First-principles data

With DFT (r2SCAN), we obtain for monoclinic Ti-Ta-W compound TiTa2W3 (P2/m) a volume of the unit cell of 99.66 Å³ and a number of atoms in the cell of 6.